Simulation summary

Q: What does DFT-r2SCAN give for Y3PdSn3Ge2 (P-62m)?
A: The N_4d(EF) of Y in states/(eV·Y atom) is 0.69, the N_4d(EF) of Pd in states/(eV·Pd atom) is 0.25, the N_5s(EF) of Sn in states/(eV·Sn atom) is 0.10, the N_5p(EF) of Sn in states/(eV·Sn atom) is 0.33, the N_4s(EF) of Ge in states/(eV·Ge atom) is 0.073 and the N_4p(EF) of Ge in states/(eV·Ge atom) is 0.32.

Q: What does r2SCAN shifted to the HSE06 gap give for radium scandium osmium oxide (Ra2ScOsO6) (Fm-3m, cubic)?
A: The refractive index in the long-wavelength limit is 2.33, the electronic part of the relative permittivity (εel) is 5.45, the refractive index n (λ = 589 nm) is 2.55, the direct absorption onset at α = 1 μm⁻¹ is 2.62 eV, the computed excess of the optical onset over the energy gap is 0.85 eV and the direct absorption onset at α = 10 μm⁻¹ is 2.71 eV.

Q: What does r2SCAN+rVV10 shifted to the HSE06 gap give for cesium potassium sodium chloride (CsKNaCl3) (P2_1/m, monoclinic)?
A: The refractive index in the long-wavelength limit is 1.57, the electronic part of the relative permittivity (εel) is 2.48, the refractive index n (λ = 589 nm) is 1.59, the birefringence in the long-wavelength limit is 0.007, the optical birefringence at 589 nm is 0.007 and the Abbe value is 49.

Task: estimate the DFT-r2SCAN result for La2Pd3AuSn2 (P3m1).
Answer: N(EF) including spin-orbit coupling 0.55 per eV per atom

Q: What does WC give for Ca4P2O (I4/mmm, tetragonal)?
A: The computed energy band gap is 1.2 eV.

Task: estimate the TM result for Ni substituting for Al (site 1 of 3) in MnAl6 (Cmcm) (1 in 24).
Answer: N(E) within ~0.4 eV of EF 0.479 states/eV per atom

Q: What does DFT-r2SCAN give for InAl3(BO3)4 (R32, rhombohedral)?
A: The bulk modulus B0 is 209 GPa.

Task: estimate the r2SCAN+rVV10 result for C17H13FO2 (P-1, triclinic).
Answer: bulk modulus B0 14 GPa

Task: estimate the OFR2 result for a neutral missing barium atom (next to 8 Si and 4 Zn) in barium zinc silicide (Ba2ZnSi3) (Fmmm, orthorhombic) (24-atom simulation cell).
Answer: N(E) within ~0.4 eV of EF 0.327 states/eV per atom

Q: What does DFT-r2SCAN give for manganese tin sulfide (Mn2SnS4) (Cmmm, orthorhombic)?
A: The ω_max is 332 cm-1, the highest longitudinal-optic mode frequency at the Brillouin zone centre is 328 cm-1, the average phonon frequency is 191 cm-1, the Debye temperature from the mean phonon frequency is 365 K, the widest phononic band gap is 0 cm-1 and the vibrational energy at 0 K is 35.4 meV per atom.

Task: estimate the r2SCAN+rVV10 result for indium chromium vanadium telluride (InCr2V2Te8) (Imm2, orthorhombic).
Answer: mean energy of the filled vanadium 3d states measured from the Fermi level -1.51 eV, number of electrons in occupied 5s states per Te atom 1.8, mean energy of the filled tellurium 5s states measured from the Fermi level -11.10 eV, number of electrons in occupied 5p states per Te atom 4.4 and mean energy of the filled tellurium 5p states measured from the Fermi level -2.70 eV

Q: What does PET-OMat-S (machine-learned potential) give for molybdenum arsenide (Mo3As) (Pm-3n, cubic)?
A: The lowest zone-centre optic mode frequency (negative when imaginary) is 93.06 cm-1.